First-principles data

crystal & symmetry & method & result \\
\hline
tetragonal TlPb$_{2}$Se$_{2}$Cl & #139 & DFT-r2SCAN & cell volume 370.6 Å³; number of atoms in the cell 12 \\
orthorhombic Sc$_{2}$NiSn$_{6}$ & #65 & DFT-r2SCAN & cell volume 403.4 Å³; number of atoms in the cell 18; volume per atom 22.41 Å³ \\
hexagonal zinc tin nitride & #187 & PET-OMat-S (machine-learned potential) & cell volume (Z = 1) 53.10 Å³ \\
monoclinic Pb$_{6}$SSe$_{5}$ & #12 & HISS & cell volume 687.3 Å³; number of atoms in the cell 24 \\
Co6NiTi2Si2 & P3m1 & SevenNet-l3i5 (machine-learned potential) & cell volume (11 atoms) 132.4 Å³ \\
hexagonal MoReS$_{4}$ & #187 & PBE+D3(BJ) & cell volume (6 atoms) 101.7 Å³ \\
hexagonal Lu$_{5}$In$_{3}$ & #193 & r2SCAN0 & cell volume 434.2 Å³; number of formula units Z 2 \\
stannite Cu2CdSnS4 & I-42m & revPBE0 & cell volume 351.0 Å³; number of atoms in the cell 16 \\
rhombohedral Cd$_{2}$Be$_{3}$S$_{2}$Te$_{3}$ & #160 & DFT-PBEsol & cell volume (hexagonal axes) 694.1 Å³; number of formula units Z 3 \\
NaLi2BN2 & I4/mmm & DFT-r2SCAN & cell volume 125.0 Å³; number of atoms in the cell 12 \\
HfZrAl & P63/mmc & DFT-r2SCAN & cell volume (6 atoms) 120.9 Å³; volume per atom 20.14 Å³ \\
Y7S8 & Fm-3m & DFT-r2SCAN & cell volume 1343 Å³; number of atoms in the cell 60; volume per atom 22.38 Å³ \\